{"compound": "monoclinic Sr₈Ag₂Si", "space_group": "Cm", "method": "r²SCAN", "mean Bader atomic volume of strontium [Å³]": 33.6, "mean Bader atomic volume of silver [Å³]": 67.2, "mean Bader atomic volume of silicon [Å³]": 57.8}
{"compound": "Ca5La", "space_group": "P4/mmm", "method": "r²SCAN", "mean Bader atomic volume of calcium [Å³]": 36.4, "mean Bader atomic volume of lanthanum [Å³]": 73.0}
{"compound": "monoclinic RbCdAsO₄", "space_group": "P2₁/m", "method": "r²SCAN", "mean Bader atomic volume of rubidium [Å³]": 26.9, "mean Bader atomic volume of cadmium [Å³]": 15.2, "mean Bader atomic volume of arsenic [Å³]": 7.6, "mean Bader atomic volume of oxygen [Å³]": 16.6}
{"compound": "hexagonal Sr₂PdAuAs₂", "space_group": "P6̄m2", "method": "r²SCAN", "mean Bader atomic volume of strontium [Å³]": 19.0, "mean Bader atomic volume of palladium [Å³]": 24.8, "mean Bader atomic volume of gold [Å³]": 27.7, "mean Bader atomic volume of arsenic [Å³]": 27.5}